Within r2SCAN+D3(BJ), BaVZnF6 in P312 is found to have a unit-cell volume (9 atoms) of 141.2 Å³.